Calculated properties

TiC₀.₂₃₃N₀.₇₆₇ (Fm-3m, No. 225), random solid solution by DFT (r2SCAN) -> average volume per atom 9.6 Å3/atom